Calculated properties

r2SCAN meta-GGA gives Pt4CaSr (F-43m, no. 216) a volume-normalized absorption cross section of a small nanosphere in water (400–700 nm) of 21 μm²/μm³ and a volume-normalized absorption cross section of a small nanosphere in water (700–1350 nm) of 4.9 μm²/μm³.

r2SCAN meta-GGA gives Zr4PN2S (P-6m2, no. 187) a volume-normalized absorption cross section of a small nanosphere in water (400–700 nm) of 16 μm²/μm³ and a volume-normalized absorption cross section of a small nanosphere in water (700–1350 nm) of 4.8 μm²/μm³.

r2SCAN meta-GGA predicts that MnCrAs2 (P-3m1, no. 164) has a volume-normalized absorption cross section of a small nanosphere in water (400–700 nm) of 17 μm²/μm³ and a volume-normalized absorption cross section of a small nanosphere in water (700–1350 nm) of 7.9 μm²/μm³.

r2SCAN meta-GGA gives Pt4Mg7Ba3 (C2/m, no. 12) a volume-normalized absorption cross section of a small nanosphere in water (400–700 nm) of 27 μm²/μm³ and a volume-normalized absorption cross section of a small nanosphere in water (700–1350 nm) of 5.5 μm²/μm³.

r2SCAN meta-GGA gives Ti8In (I4/mmm) a volume-normalized absorption cross section of a small nanosphere in water (400–700 nm) of 14 μm²/μm³ and a volume-normalized absorption cross section of a small nanosphere in water (700–1350 nm) of 4.3 μm²/μm³.

r2SCAN meta-GGA gives Pd3RhBa2Ge4 (P-4m2, no. 115) a volume-normalized absorption cross section of a small nanosphere in water (400–700 nm) of 30 μm²/μm³ and a volume-normalized absorption cross section of a small nanosphere in water (700–1350 nm) of 5.3 μm²/μm³.

r2SCAN meta-GGA gives PdNi3N (Pm-3m, no. 221) a volume-normalized absorption cross section of a small nanosphere in water (400–700 nm) of 22 μm²/μm³ and a volume-normalized absorption cross section of a small nanosphere in water (700–1350 nm) of 6.3 μm²/μm³.

r2SCAN meta-GGA predicts that Zn3Mg5Sr (Cmcm, no. 63) has a volume-normalized absorption cross section of a small nanosphere in water (400–700 nm) of 15 μm²/μm³ and a volume-normalized absorption cross section of a small nanosphere in water (700–1350 nm) of 3.5 μm²/μm³.

r2SCAN meta-GGA gives VRh5 (Cmmm) a volume-normalized absorption cross section of a small nanosphere in water (400–700 nm) of 5.9 μm²/μm³ and a volume-normalized absorption cross section of a small nanosphere in water (700–1350 nm) of 1.7 μm²/μm³.

r2SCAN meta-GGA gives AuAg4Pt (P4/mmm, no. 123) a volume-normalized absorption cross section of a small nanosphere in water (400–700 nm) of 29 μm²/μm³ and a volume-normalized absorption cross section of a small nanosphere in water (700–1350 nm) of 2.8 μm²/μm³.

r²SCAN+rVV10 predicts that Bi3Zn2Sr2 (Cmcm, no. 63) has a volume-normalized absorption cross section of a small nanosphere in water (400–700 nm) of 13 μm²/μm³ and a volume-normalized absorption cross section of a small nanosphere in water (700–1350 nm) of 6.0 μm²/μm³.

r2SCAN meta-GGA predicts that Al3Au4AgSr2 (P-4m2, no. 115) has a volume-normalized absorption cross section of a small nanosphere in water (400–700 nm) of 29 μm²/μm³ and a volume-normalized absorption cross section of a small nanosphere in water (700–1350 nm) of 3.7 μm²/μm³.

r2SCAN meta-GGA predicts that IrTiSr2O6 (Fm-3m, no. 225) has a volume-normalized absorption cross section of a small nanosphere in water (400–700 nm) of 8.1 μm²/μm³ and a volume-normalized absorption cross section of a small nanosphere in water (700–1350 nm) of 2.0 μm²/μm³.

r2SCAN meta-GGA gives ZnCu2Pd (P4/mmm, no. 123) a volume-normalized absorption cross section of a small nanosphere in water (400–700 nm) of 20 μm²/μm³ and a volume-normalized absorption cross section of a small nanosphere in water (700–1350 nm) of 4.0 μm²/μm³.

r2SCAN meta-GGA gives ZnCo2Fe (P4/mmm, no. 123) a volume-normalized absorption cross section of a small nanosphere in water (400–700 nm) of 14 μm²/μm³ and a volume-normalized absorption cross section of a small nanosphere in water (700–1350 nm) of 4.7 μm²/μm³.

r2SCAN meta-GGA gives SnRh2Ca2 (C2/c, no. 15) a volume-normalized absorption cross section of a small nanosphere in water (400–700 nm) of 18 μm²/μm³ and a volume-normalized absorption cross section of a small nanosphere in water (700–1350 nm) of 5.6 μm²/μm³.

r2SCAN meta-GGA gives Al4Ga3AgLa2 (P-4m2, no. 115) a volume-normalized absorption cross section of a small nanosphere in water (400–700 nm) of 11 μm²/μm³ and a volume-normalized absorption cross section of a small nanosphere in water (700–1350 nm) of 3.9 μm²/μm³.

r2SCAN meta-GGA gives Ga3Ru2NiSc3 (P-62m, no. 189) a volume-normalized absorption cross section of a small nanosphere in water (400–700 nm) of 14 μm²/μm³ and a volume-normalized absorption cross section of a small nanosphere in water (700–1350 nm) of 5.6 μm²/μm³.

r2SCAN meta-GGA gives CuPt6Hf (P4/mmm, no. 123) a volume-normalized absorption cross section of a small nanosphere in water (400–700 nm) of 10 μm²/μm³ and a volume-normalized absorption cross section of a small nanosphere in water (700–1350 nm) of 4.8 μm²/μm³.

r2SCAN meta-GGA gives CmIr3P (I4mm, no. 107) a volume-normalized absorption cross section of a small nanosphere in water (400–700 nm) of 13 μm²/μm³ and a volume-normalized absorption cross section of a small nanosphere in water (700–1350 nm) of 3.9 μm²/μm³.

r2SCAN meta-GGA gives Ir3Ni2Mg3B (P-62m, no. 189) a volume-normalized absorption cross section of a small nanosphere in water (400–700 nm) of 16 μm²/μm³ and a volume-normalized absorption cross section of a small nanosphere in water (700–1350 nm) of 6.4 μm²/μm³.

r2SCAN meta-GGA gives PtSc3N (Pm-3m, no. 221) a volume-normalized absorption cross section of a small nanosphere in water (400–700 nm) of 14 μm²/μm³ and a volume-normalized absorption cross section of a small nanosphere in water (700–1350 nm) of 12 μm²/μm³.

r2SCAN meta-GGA gives Ba2AgZn2 (Amm2) a volume-normalized absorption cross section of a small nanosphere in water (400–700 nm) of 33 μm²/μm³ and a volume-normalized absorption cross section of a small nanosphere in water (700–1350 nm) of 6.3 μm²/μm³.

r2SCAN meta-GGA gives YRhGe3 (I4mm) a volume-normalized absorption cross section of a small nanosphere in water (400–700 nm) of 11 μm²/μm³ and a volume-normalized absorption cross section of a small nanosphere in water (700–1350 nm) of 3.9 μm²/μm³.